NaBiO2 (space group C2/c) / DFT (r2SCAN) / cell volume (Z = 4) 248.4 Å³
Mg2AuAl3 (space group R-3m) / vdW-DF-cx / volume of the unit cell (hexagonal axes, Z = 3) 330.7 Å³